Simulation summary

HSE06, as a correction to r²SCAN gives a (010)-oriented surface of monoclinic NdY₂Ta₃O₁₂ (C2/c, no. 15) (against: SiC) (remark: 4f levels left out) a surface ionisation energy by HSE06 of 8.45 eV and a surface electron affinity by HSE06 of 2.76 eV.